First-principles data

formula, symmetry, method, lowest zone-centre optic mode frequency (negative when imaginary) [cm^-1]
Sn1 Ti2 Zn2, "Cmmm, orthorhombic", HSE03, 86.37